r²SCAN+rVV10 predicts that Ho4Sb3Te in Pmmm has a volume of the conventional unit cell of 230.0 Å³, a number of atoms in the cell of 8 and a volume per atom of 28.75 Å³. MACE-MPA-0 (machine-learned potential) gives pyrite-type platinum diphosphide a volume of the conventional unit cell of 191.3 Å³ and a number of atoms in the cell of 12. DFT-r2SCAN gives BaGaSbO in Cmcm a volume of the conventional unit cell of 384.8 Å³, a number of atoms in the cell of 16 and a volume per atom of 24.05 Å³. DFT-PBEsol gives AlGaNAs in Cm a volume of the conventional unit cell of 260.7 Å³ and a number of atoms in the cell of 16. DFT-r2SCAN gives Na2MnTe2 in Ibam a volume of the conventional unit cell of 588.2 Å³, a number of atoms in the cell of 20 and a volume per atom of 29.41 Å³. r²SCAN+rVV10 predicts that SrOsCl6 in R-3m has a volume of the conventional unit cell (hexagonal axes, 24 atoms) of 588.2 Å³ and a volume per atom of 24.51 Å³. r²SCAN+rVV10 gives Sr2CeNpAs4 in P2/m a volume of the conventional unit cell of 224.6 Å³ and a number of atoms in the cell of 8. PET-OMat-S (machine-learned potential) predicts that WPtGe in P4/nmm has a volume of the conventional unit cell (6 atoms) of 102.0 Å³ and a volume per atom of 17.00 Å³. DFT-r2SCAN predicts that Cd2Pb2P3Sb in C2 has a volume of the conventional unit cell of 467.4 Å³ and a number of atoms in the cell of 16. DFT-HSE06 predicts that SrCaCr2O8 in I-4m2 has a volume of the conventional unit cell of 351.8 Å³ and a number of formula units Z of 2. DFT-PBEsol predicts that Co6AgIrAl8 in Pm-3m has a volume of the conventional unit cell (Z = 1) of 194.7 Å³. DFT-PBEsol gives Ru8N5 in P4/mmm a volume of the conventional unit cell (13 atoms) of 139.4 Å³. DFT-r2SCAN predicts that ZrCoP in P21/m has a volume of the conventional unit cell (18 atoms) of 248.8 Å³. DFT (LDA) gives Pt3Cd2 in P-3m1 a volume of the conventional unit cell (5 atoms) of 80.06 Å³. r²SCAN+rVV10 predicts that double perovskite Cs2BiCuCl6 has a volume of the conventional unit cell of 1128 Å³, a number of atoms in the cell of 40 and a volume per atom of 28.19 Å³. DFT-r2SCAN gives YCr5Fe7 in Imm2 a volume of the conventional unit cell (26 atoms) of 359.6 Å³.